Simulation summary

Crystal, Space group, Theory, Result
RuWCN, Pmn21, LDA, conventional cell volume (8 atoms) 79.33 Å³
La3Pd6Ga2, Im-3m, r²SCAN, conventional cell volume 892.8 Å³; number of formula units Z 4; volume per atom 20.29 Å³